According to TASK, KHS (space group Pmc2₁, orthorhombic) has a median energy of the optical transitions of 11.26 eV.

According to r2SCAN+rVV10, Mg₂Ge₅ZnO₈ (space group P4mm, tetragonal) (under an applied pressure of 1 GPa) has a median energy of the optical transitions of 5.601 eV.

At the r2SCAN level, SrVSbO6 (space group P1) shows a median energy of the optical transitions of 6.455 eV.

At the DSH level, Na2TeF6 (space group P-31m) (P-31m order with 67% unlike pairs) shows a median energy of the optical transitions of 12.71 eV.

According to v2-sregTM, BiCs₄SbO₅ (space group Cm, monoclinic) has a median energy of the optical transitions of 6.983 eV.

According to PBEsol, Zn₂Cd₂MgO₅ (space group C2, monoclinic) has a median energy of the optical transitions of 3.552 eV and an energy relative to the I-4m2 order of -1.333 meV/atom.

At the PBEsol level, RbKNaSb (space group P63mc) shows a median energy of the optical transitions of 2.724 eV.

According to SCAN+rVV10, PbSn₃O₈ (space group Pm, monoclinic) (-1% (001) biaxial strain) has a median energy of the optical transitions of 7.800 eV.

At the PBEsol level, stannite ZnCu₂GeS₄ (applied [001]–[100] shear of +1.5%) shows a median energy of the optical transitions of 4.256 eV, an energy relative to the unstrained cell of 0.646 meV/atom and a shear stress of 0.752 GPa.

At the PBEsol level, ZnTl₂F₄ (space group I4/mmm, tetragonal) (+1% (001) biaxial strain) shows a median energy of the optical transitions of 7.080 eV, an energy relative to the unstrained cell of 0.472 meV/atom and a mean in-plane stress, positive in tension of 0.745 GPa.

According to PBEsol, ZrBaF₆ (space group Fm-3m, cubic) ((110) biaxial strain, ε∥ = -2.25%, ε⊥ = 0) has a median energy of the optical transitions of 11.79 eV, an energy relative to the unstrained cell of 9.940 meV/atom and a mean in-plane stress, positive in tension of -2.623 GPa.

At the HSE06 level, HfTiGe2O8 (space group I-4) (1 + 1 superlattice) shows a median energy of the optical transitions of 9.638 eV.

According to r2SCAN, Cd2ZnS2Se (space group I4mm) has a median energy of the optical transitions of 4.740 eV.

According to HSE06+BSE, AlSCl (space group R3m) (-0.8% uniaxial strain along [11-20]) has a median energy of the optical transitions of 7.742 eV.

According to PBEsol, CaSeF₆ (space group C2/m, monoclinic) has a median energy of the optical transitions of 8.388 eV.

At the HSE06+BSE level, Zn₃Se₂Te (space group I-4m2, tetragonal) shows a median energy of the optical transitions of 4.805 eV.